bismuth magnesium oxide Bi₂MgO₅ (P2₁/c, no. 14) by r²SCAN → modulus of rigidity 34.0 GPa, Young's modulus 88.2 GPa, Poisson's coefficient ν 0.30, ρ_calc 7.40 g/cm^3, modulus of hydrostatic compression 62.8 GPa, universal anisotropy index (5G_V/G_R + K_V/K_R − 6) 2.2
yttrium antimonide Y₆Sb₅ (C2/m, no. 12) by r²SCAN → formation enthalpy -1.20 eV per atom
CdCN₂ (I-42d, no. 122), +1.5% (100) biaxial strain, out-of-plane dimension fixed by r²SCAN → lowest zone-center optical phonon frequency (negative if imaginary) 33.42 cm^-1
magnesium ruthenium oxide MgRuO₄ (P2/c, no. 13) by r²SCAN → stiffness matrix element C44 71.5 GPa, stiffness matrix element C55 85.4 GPa, stiffness matrix element C66 64.0 GPa, stiffness matrix element C15 21.6 GPa, stiffness matrix element C25 -8.0 GPa, stiffness matrix element C35 14.5 GPa
BaBAsO5 (P3121), (11-20) surface, ending in 2 O over 2 O, Ba2As2, 2 O, B (out of BaBAs), O, 2 O, half a plane of O and 2 B, from the bulk band edges by HSE06 → VBM depth below vacuum 8.08 eV
HgSb2I6 (P-31m), 121Sb Mössbauer spectrum by r2SCAN+rVV10 → Sb isomer shift relative to InSb -8.36 mm/s, electric quadrupole interaction parameter eQV_zz for antimony -0.26 mm/s, V_zz at the Sb nucleus 0.59 ×10²¹ V/m², EFG asymmetry parameter η at the Sb site 0.04
1T-SiTe₂ (P-3m1, no. 164), +1% uniaxial strain parallel to [11-20] by r2SCAN+D3(BJ) (remark: doubtful) → density of electronic states g(E) within roughly 0.2 eV on either side of the Fermi level 0.390 states/eV per atom
YMgAu6 (C2/m) by r²SCAN → 4d-projected local density of states at the Fermi level per eV per yttrium atom 0.72, 5d-projected local density of states at the Fermi level per eV per gold atom 0.072
KYGeS₄ (P2₁, no. 4) by r2SCAN and r2SCAN+rVV10 (remark: signs depend on the cell's orientation) → linear EO (Pockels) coefficient r63 -0.22 pm/V, linear EO (Pockels) coefficient r41 0.00 pm/V
intermetallic FeNi₂Au (I4/mmm, no. 139) by r²SCAN → optical absorption per unit volume of a small spherical particle in water between 400 and 700 nm 14 μm²/μm³, optical absorption per unit volume of a small spherical particle in water between 700 and 1350 nm 4.2 μm²/μm³
vanadium niobium nitride V₃NbN₄ (Pmm2, no. 25) by GAM (remark: doubtful: it includes the strain energy of another functional's geometry) → formation enthalpy -0.47 eV per atom
Ba2AlNbO6 (R-3m) by HSE06 → calculated electronic band gap 4.22 eV